Computed values

Compound, Space group, Functional, Reflectance (λ = 450 nm) [%], Reflectance (λ = 550 nm) [%], Reflectance (λ = 633 nm) [%], Reflectance (λ = 650 nm) [%]
Ni₂HfY, P4/mmm, r2SCAN, 43, 43, 42, 43
Ti₃Hf₂Si₄, P2₁/c, r2SCAN, 45, 49, 48, 48
Ba3Ca4Ag4, Immm, r2SCAN, 41, 66, 70, 71
Pt₇La₃B₂, R3̄m, r2SCAN, 45, 51, 57, 58